{"compound": "NbFeGa", "space_group": "P-62m", "method": "r2SCAN", "total spin moment [μB/formula unit]": 0.00}
{"compound": "ZrMn2 Laves phase", "method": "PBEsol", "remark": "other calculations of this phase find no net moment", "total spin moment [μB/formula unit]": 0.95}
{"compound": "shandite Co3Sn2S2", "method": "BLYP", "total spin moment [μB/formula unit]": 1.00}
{"compound": "ZnPd(BO3)2", "space_group": "R-3", "method": "r²SCAN+rVV10", "total spin moment [μB/formula unit]": 0.00}
{"compound": "tetragonal RbCo2As2", "space_group": "I4/mmm", "method": "r2SCAN", "total spin moment [μB/formula unit]": 0.00}
{"compound": "monoclinic Be2Si2Sb3P", "space_group": "C2", "method": "r2SCAN", "total spin moment [μB/formula unit]": 0.00}
{"compound": "L10 NiFe", "space_group": "P4/mmm", "method": "PBEsol", "total spin moment [μB/formula unit]": 3.29}
{"compound": "YScO3", "space_group": "Ibca", "method": "r2SCAN", "total spin moment [μB/formula unit]": 0.00}